First-principles data

1. PrSmS₃ (space group Pnma): r2SCAN+rVV10 shear modulus G 42 GPa, elastic modulus 108 GPa
2. wurtzite-derived BeSiN₂, N-site C (C(N)), 4a site at (0.08, 0.62, 0.37): r2SCAN with HSE06 band edges zero-phonon line (ZPL) for electron capture at q = 0 4.27 eV, mean energy of the phonons coupled to electron capture by a center of charge 0 99 meV, luminescence peak if a centre of charge 0 captures an electron radiatively 3.42 eV